Calculated properties

Crystal & Space group & Method & Remark & Result \\
\hline
Zn$_{3}$Mg$_{2}$SeS$_{4}$ & I-4m2, tetragonal & DFT (r2SCAN) & signs depend on the cell's orientation & ions' part of the Pockels coefficient (r13) 0.17 pm/V; ions' part of the Pockels coefficient (r51) -0.06 pm/V \\
Ca$_{3}$C$_{3}$Se & P-6m2, hexagonal & DFT (r2SCAN) & signs depend on the cell's orientation & ions' part of the Pockels coefficient (r22) 0.25 pm/V \\
Mo$_{3}$Y$_{2}$O$_{12}$ & P-42$_{1}$m, tetragonal & DFT (r2SCAN) & signs depend on the cell's orientation & ions' part of the Pockels coefficient (r63) -1.99 pm/V; ions' part of the Pockels coefficient (r41) -1.97 pm/V \\
chalcopyrite MgSiP$_{2}$ & I-42d, tetragonal & DFT (r2SCAN) & signs depend on the cell's orientation & ions' part of the Pockels coefficient (r63) 0.33 pm/V; ions' part of the Pockels coefficient (r41) 0.26 pm/V \\
Sr$_{3}$C$_{3}$Te & P-6m2, hexagonal & DFT (r2SCAN) & signs depend on the cell's orientation & ions' part of the Pockels coefficient (r22) 0.69 pm/V \\